Simulation summary

wurtzite Si₀.₅Ge₀.₅ (space group P6₃mc, #186) was studied in DFT (r2SCAN), where its direction-averaged hole mass mh (harmonic mean) equals 0.183 m0.

rhombohedral KNbO3 (space group R3m) was studied in hybrid DFT (HSE06), where its computed energy band gap equals 3.90 eV.

rhombohedral C1 Mg1 N2 (space group R3̄m, #166) was studied in r²SCANh, where its computed smallest valence-to-conduction band separation at the same k-point equals 5.89 eV, its theoretical density equals 2.47 g cm⁻³ and its ΔE vs. competing phases equals -316 meV per atom.

Within DFT (r2SCAN), AlTaO4 (space group P-421m) is found to have a theoretical density of 7.30 g cm⁻³ and a cohesion energy of 6.99 eV per atom. In the lab, AlTaO4 (alumotantite, Pbcn) shows a density of 7.47 g/cm³.

GaAs, doped with 10^19.28 cm⁻³ Be, grown at 550 °C with anion share 0.7 was studied in r²SCAN (remark: in holes, at the solubility limit), where its common logarithm of the doping limit per cubic centimetre equals 20.22.

NaAuTaTe3 (space group P21/m) was studied in DFT (r2SCAN), where its maximum magnetic moment on an individual atom equals 0.45 μB, its μ0M equals 0.00 T, its absolute value of the spin polarization at EF equals 0.0 % and its energy gain of the FM state over the most stable alternative spin configuration equals -14 meV per magnetic atom.

Within hybrid DFT (HSE06), BaCuAs (space group P63/mmc) is found to have a net magnetic moment μ of 0.00 Bohr magnetons per atom.

α-CrO(OH) (space group R3m, #160) was studied in spin-polarised G0W0 from r²SCAN (with PBEsol+U's spin-orbit coupling added), where its CBM exchange splitting Δex (G₀W₀/r²SCAN + SOC) equals 0.00 eV, its G0W0 quasiparticle band gap including spin-orbit coupling (r2SCAN starting point) equals 4.31 eV and its r2SCAN+G0W0+SOC separation between the conduction band edge and the lowest unoccupied d state equals 0.00 eV.

Within MACE-MPA-0 (machine-learned potential), B2 YZn (space group Pm-3m) (+1.5% uniaxial strain along [001]) is found to have a lowest zone-center optical phonon frequency (negative if imaginary) of 127.8 cm-1.

Within r²SCAN+rVV10, cubic antiperovskite Li₃OI is found to have an enthalpy of formation of -1.65 eV per atom.

Within a learned potential, quasi-harmonic to first order, on a structure that the potential relaxed and DFT didn't, trigonal Tb3 Tl2 Zn1 (space group P3̄m1, #164) is found to have a MLIP-predicted CLTE at T = 300 K, averaged over the three axes of 13.2 10⁻⁶/K, an average linear CTE (300–1000 K, MLIP) of 13.4 10⁻⁶/K, an average Grüneisen parameter at 300 K from a machine-learning potential of 1.68, an αV KT (300 K, ML potential) of 2.71 MPa/K, an a-axis CTE at 300 K (MLIP) of 13.4 10⁻⁶/K and a b-axis CTE at 300 K (ML potential) of 13.4 10⁻⁶/K.

tetragonal Ag5 In1 Sr1 (space group I4̄m2, #119) was studied in DFT (r2SCAN), where its theoretical density equals 8.39 g cm⁻³, its ΔE vs. competing phases equals 9 meV per atom, its cohesion energy equals 2.85 eV per atom and its density of states at the Fermi level equals 0.37 per eV per atom.